- RbKH<sub>2</sub>S<sub>2</sub>O<sub>6</sub> in P1: PBEsol volume of the unit cell (12 atoms) 169.9 Å³
- SnGeS<sub>4</sub> in P2<sub>1</sub>: r2SCAN conventional cell volume 328.7 Å³, number of formula units Z 2
- SrPtZn<sub>2</sub>Ga in Imm2: HSE12+SOC volume of the conventional unit cell 206.5 Å³, number of atoms in the cell 10
- Na<sub>3</sub>Ag(CO<sub>3</sub>)<sub>2</sub> in C2/m: r2SCAN unit-cell volume 281.5 Å³, number of formula units Z 2
- Mn<sub>3</sub>FeCo<sub>4</sub>Sb<sub>2</sub> in I4/mmm: r2SCAN volume of the unit cell (Z = 2) 293.2 Å³, volume per atom 14.66 Å³
- Hf<sub>5</sub>Fe<sub>4</sub>Al in P4/mmm: PET-OMat-S (machine-learned potential) unit cell volume 161.3 Å³, number of atoms in the cell 10, volume per atom 16.13 Å³
- ScHfCo<sub>4</sub> in F-43m: r2SCAN conventional cell volume 312.1 Å³, number of formula units Z 4
- Zr<sub>4</sub>SiC<sub>2</sub>P in P-6m2: r2SCAN cell volume (Z = 1) 128.4 Å³
- FePtNi2 in P3m1: PBE volume of the unit cell (4 atoms) 50.60 Å³
- Zr<sub>10</sub>Ir<sub>3</sub>Pt<sub>3</sub> in P-62m: r2SCAN unit cell volume 313.4 Å³, number of atoms in the cell 16
- B2 RuAl in Pm-3m: PBEsol unit cell volume 26.49 Å³, number of formula units Z 1
- LaAu<sub>2</sub>ZnGe in I-4m2: PBEsol unit-cell volume 204.7 Å³, number of atoms in the cell 10
- BaCdSn in C2/m: r2SCAN unit-cell volume (12 atoms) 384.1 Å³
- ZrTaSe4 in P-3m1: rev-vdW-DF2 volume of the conventional unit cell (Z = 1) 139.7 Å³
- UTaO<sub>4</sub> in R-3m: r2SCAN+U unit cell volume (hexagonal axes, Z = 3) 217.1 Å³
- ideal beta-cristobalite GeO<sub>2</sub>: r2SCAN+rVV10 cell volume V 494.9 Å³, number of formula units Z 8
- Li<sub>2</sub>Pd<sub>4</sub>HgGe in R-3m: r2SCAN conventional cell volume (hexagonal axes, Z = 3) 352.8 Å³
- ScTe in Fm-3m: rMS-RPBEl volume of the conventional unit cell 205.9 Å³, number of atoms in the cell 8
- V<sub>3</sub>Ir<sub>5</sub> in Cmmm: r2SCAN volume of the unit cell (Z = 2) 220.8 Å³
- CsCl-type LaAg: optB88-vdW cell volume (2 atoms) 55.21 Å³
- Ru<sub>2</sub>NiAl<sub>3</sub> in Cmmm: LDA volume of the unit cell 150.0 Å³, number of formula units Z 2
- Cs<sub>3</sub>Bi<sub>2</sub>I<sub>6</sub>Cl<sub>3</sub> in P-3m1: revPBE+D3 unit-cell volume (Z = 1) 598.4 Å³
- Cs<sub>2</sub>Pd<sub>2</sub>RhS<sub>4</sub> in Fmmm: r2SCAN+rVV10 volume of the conventional unit cell (36 atoms) 927.7 Å³, volume per atom 25.77 Å³
- Sc<sub>2</sub>AlN<sub>3</sub> in C2/m: PET-OMAD-S (machine-learned potential) volume of the conventional unit cell (Z = 4) 246.3 Å³